First-principles data

Sn4ZnTe5 (space group R-3m)
functional: PET-OMat-S (machine-learned potential)
volume of the conventional unit cell (hexagonal axes): 927.4 Å³
number of atoms in the cell: 30
volume per atom: 30.91 Å³

InAl5Sb6 (space group Cm)
functional: r2SCAN+rVV10
volume of the conventional unit cell (Z = 4): 1463 Å³

Li17Cr7O24 (space group C2)
functional: r²SCAN
volume of the conventional unit cell (Z = 2): 794.9 Å³

CaBiO2I (space group I4mm)
functional: MACE-MPA-0 (machine-learned potential)
volume of the conventional unit cell: 221.8 Å³
number of atoms in the cell: 10

rock-salt LaSb (space group Fm-3m)
functional: PET-OMAD-S (machine-learned potential)
volume of the conventional unit cell (Z = 4): 273.1 Å³

CsLuSc4Zr2N8 (space group R-3m)
functional: r²SCAN
volume of the conventional unit cell (hexagonal axes, 48 atoms): 633.6 Å³

3R-ZrCl2 (space group R3m)
functional: PET-MAD (a learned potential that was trained on r2SCAN), at its own relaxed structure and not DFT's
volume of the conventional unit cell (hexagonal axes, Z = 3): 202.7 Å³

cotunnite-type CaF2
functional: PET-MAD-S 1.6 (machine-learned potential)
volume of the conventional unit cell (Z = 4): 147.7 Å³

P2O2Se (space group I4/mmm)
functional: HSE
volume of the conventional unit cell (10 atoms): 122.3 Å³

cubic perovskite RbCaF3
functional: HSE06+D3
volume of the conventional unit cell: 86.70 Å³
number of formula units Z: 1
volume per atom: 17.34 Å³

rutile TaO2 (space group P42/mnm)
functional: GGA-PBE
volume of the conventional unit cell: 72.06 Å³
number of atoms in the cell: 6
volume per atom: 12.01 Å³

TiNbO4 (space group Cmmm)
functional: r²SCAN
volume of the conventional unit cell (12 atoms): 133.6 Å³

LiCaBi (space group P63mc)
functional: r2SCAN+D3(BJ)
volume of the conventional unit cell (6 atoms): 190.0 Å³

CoGaGeO5 (space group Cc)
functional: r2SCAN+U
volume of the conventional unit cell (160 atoms): 1472 Å³

Zr3NiO (space group Cmcm)
functional: vdW-DF2
volume of the conventional unit cell: 343.0 Å³
number of formula units Z: 4

HfZr2SiO8 (space group Pmm2)
functional: GGA-PBE
volume of the conventional unit cell (Z = 1): 132.0 Å³

ScAs3S6 (space group P63)
functional: r2SCAN+rVV10
volume of the conventional unit cell: 516.4 Å³
number of formula units Z: 2
volume per atom: 25.82 Å³

Zn4BeSi2O8(O2) (space group C2221)
functional: r²SCAN
volume of the conventional unit cell (68 atoms): 779.3 Å³

SrRh2Sb2 (space group I4/mmm)
functional: GGA-PBEsol
volume of the conventional unit cell: 223.3 Å³
number of formula units Z: 2

Gd3AlO6 (space group Cmc21)
functional: r²SCAN
volume of the conventional unit cell: 544.8 Å³
number of formula units Z: 4

Sb2Se3 (space group Pnma)
functional: PET-OMAD-S+D3(BJ) (machine-learned potential)
volume of the conventional unit cell: 491.6 Å³
number of formula units Z: 4

ThGa2C (space group R-3m)
functional: GGA-PBEsol
volume of the conventional unit cell (hexagonal axes): 668.3 Å³
number of formula units Z: 9

Cu7In6 (space group R-3m)
functional: r²SCAN
volume of the conventional unit cell (hexagonal axes, 39 atoms): 643.6 Å³
volume per atom: 16.50 Å³

Sr2Ag4ZnGe3 (space group P-4m2)
functional: PET-OMAD-S (machine-learned potential)
volume of the conventional unit cell: 208.9 Å³
number of atoms in the cell: 10
volume per atom: 20.89 Å³